Crystal & Symmetry & System & Functional & Remark & Result \\
\hline
BaIn2Se4 (010) & Fddd, No. 70 & outermost layer Se, subsurface In, from the bulk band edges & r2SCAN+rVV10 & - & E_vac − E_VBM 6.57 eV \\
strontium gallate & P21/c, No. 14 & - & B3LYP & - & computed minimum direct energy gap 5.10 eV \\
Rb2ThF6 & P-62m & Y on Th's site & DFT-HSE06 & further charges may be stable & ε(-/0) − Ev 1.61 eV; Ec − ε(-/0) 7.11 eV \\
Ca2InSi2 & P4/mbm, No. 127 & - & DFT-r2SCAN & - & D(EF) 0.32 per eV per atom \\
C18H4F4N4S4 & P-1, No. 2 & - & r2SCAN+SOC & - & SOC-induced valence-band spin splitting 0.00 meV; linear spin-splitting coefficient for holes 0.00 eV Å; conduction-band spin splitting Δc 0.00 meV; coefficient α of the linear-in-k spin splitting in the conduction band 0.00 eV Å \\
PdSe2Cl6 & C2/c & - & r2SCAN+rVV10 & - & mean atoms-in-molecules (AIM) charge on Pd 0.46 e; mean atoms-in-molecules (AIM) charge on Se 0.82 e; mean atoms-in-molecules (AIM) charge on Cl -0.35 e \\
NbRu2Ni & P4/mmm & - & DFT-PBEsol & - & compression modulus 276 GPa \\
Hf3O (11-20) & P6322, No. 182 & 11.0 Å thick & r2SCAN+D3(BJ) & - & near-Fermi-level density of states (DOS, window half-width ≈ 0.2 eV) 0.650 states/eV per atom \\
InGaCdO4 & R3m, No. 160 & keeping the InGaZnO4 lattice & DFT (LDA) & - & computed minimum direct energy gap 0.986 eV \\
VCr2Co5 & I4/mmm & - & r2SCAN+SOC & - & μ_orb of V (spins ∥ c) -0.023 μB; V orbital magnetic moment (spin quantization axis along a) -0.020 μB \\
Ag2InBSe4 & I-4, No. 82 & - & r2SCAN shifted to the HSE06 gap & - & computed E_onset − Eg 0.23 eV; optical absorption edge at 10 μm⁻¹ (direct transitions only) 2.71 eV; α_dir(589 nm) 4.3 per μm; ideal solar cell efficiency η (thickness L = 0.5 μm, direct absorption) 24.4 % \\
Cs3PdO2 & P42/mnm, No. 136 & gap: HSE06, wavelength: 589, thickness: 500 & r2SCAN with independent particles and HSE06's gap, at long wavelengths & - & static refractive index in the independent-particle approximation 1.97; IPA birefringence Δn(0) in the static limit 0.108 \\
Pd4Bi & Imma, No. 74 & - & DFT-r2SCAN & - & 4d-projected local density of states at the Fermi level per eV per palladium atom 0.71; 6s-projected local density of states at the Fermi level per eV per bismuth atom 0.13; 6p-projected local density of states at the Fermi level per eV per bismuth atom 0.68 \\
Rb2CdBr3Cl & Immm, No. 71 & - & r2SCAN+rVV10 & - & zz component of the Cl electric-field-gradient tensor in its principal axis system 11.2 ×10²¹ V/m²; asymmetry parameter of the electric field gradient at Cl 0.16; magnitude of the Cl quadrupole coupling constant 22.1 MHz; highest Cl NQR frequency 11.1 MHz \\
bismuth nickel manganese oxide & C2/c, No. 15 & - & r2SCAN+U & - & C46 -4.9 GPa \\
Hf(P2S6)2 & I41/a, No. 88 & - & DFT-HSE06 & - & ε_inf 5.09; index of refraction 2.26; birefringence 0.344; sub-bandgap reflectance 0.149; clamped-ion polarisability 55.4 Å³ per formula unit \\